Calculated properties

Within PET-OMAD-S+D3(BJ) (machine-learned potential), AlB3Sb3As (space group R3m) is found to have a volume of the conventional unit cell (hexagonal axes) of 450.2 Å³ and a number of formula units Z of 3. Within RPBE, trigonal GaSc$_{2}$N$_{3}$ (space group No. 156) is found to have a volume of the conventional unit cell (Z = 1) of 84.63 Å³. rhombohedral Y$_{2}$CO (space group No. 166) was studied in r2SCAN, where its volume of the conventional unit cell (hexagonal axes) equals 184.0 Å³ and its number of atoms in the cell equals 12. Within r2SCAN, orthorhombic CsPtH$_{2}$ (space group No. 63) is found to have a volume of the conventional unit cell of 355.9 Å³ and a number of atoms in the cell of 16. rhombohedral TlAg$_{2}$AlF$_{6}$ (space group No. 148) was studied in r2SCAN, where its volume of the conventional unit cell (hexagonal axes) equals 441.6 Å³, its number of formula units Z equals 3 and its volume per atom equals 14.72 Å³. Within r2SCAN, orthorhombic CaMgSnO$_{4}$ (space group No. 74) is found to have a volume of the conventional unit cell of 366.2 Å³ and a number of formula units Z of 4. orthorhombic La$_{4}$PTe$_{3}$ (space group No. 65) was studied in PBEsol, where its volume of the conventional unit cell equals 498.5 Å³ and its number of atoms in the cell equals 16. S (space group Pm-3m) was studied in PBEsol, where its volume of the conventional unit cell (1 atom) equals 16.39 Å³ and its volume per atom equals 16.39 Å³. rhombohedral Ru$_{2}$CoNiPt$_{4}$ (space group No. 166) was studied in PBEsol, where its volume of the conventional unit cell (hexagonal axes, 24 atoms) equals 333.2 Å³. BeSO4 (space group I-4) was studied in revPBE+D3, where its volume of the conventional unit cell equals 137.8 Å³ and its number of formula units Z equals 2. Within PET-OMAD-S (machine-learned potential), HfTa2NbC4 (space group Pmm2) is found to have a volume of the conventional unit cell (Z = 1) of 89.91 Å³. trigonal Zr$_{2}$C (space group No. 164) was studied in rSCAN, where its volume of the conventional unit cell equals 52.08 Å³ and its number of formula units Z equals 1. cubic GeTe (space group No. 216) was studied in PBE, where its volume of the conventional unit cell equals 313.6 Å³, its number of atoms in the cell equals 8 and its volume per atom equals 39.20 Å³. IrNi (space group Pm-3m) was studied in MACE-MPA-0 (machine-learned potential), where its volume of the conventional unit cell equals 25.68 Å³ and its number of atoms in the cell equals 2. Fe4PtNi2 (space group R-3m) was studied in EAM (force field), where its volume of the conventional unit cell (hexagonal axes, Z = 3) equals 241.6 Å³. Within PET-OMAD-S (machine-learned potential), rhombohedral NaYSe$_{2}$ (space group No. 166) is found to have a volume of the conventional unit cell (hexagonal axes, Z = 3) of 299.6 Å³.